crystal; space group; method; remark; net magnetic moment [μB per formula unit]
CaZnF4; I41/a; r2SCAN; -; 0.00
Gd4Mg3Rh2; P2/m; r2SCAN; -; 0.00
iron(III) titanate; C2/c; HSE06; -; 0.00
gamma′-tetrairon mononitride; -; HSE06; -; 11.40
CsInSi7Te12; P1; PBEsol; -; 0.00
Ge3Y; Cmmm; r2SCAN; -; 0.00
lithium tetrafluoroberyllate; Fd-3m; r2SCAN+rVV10; -; 0.00
LaOsBr; P-3m1; PBE; -; 0.00
FePt2Ni8; C2/m; r2SCAN; -; 9.61
La2Ni2O5; Pbam; r2SCAN; -; 0.00
Cs2MnSnTe4; Fddd; BLYP; other calculations of this phase find no net moment; 5.00
MnRbSbSe3; Cmc21; r2SCAN+rVV10; -; 0.00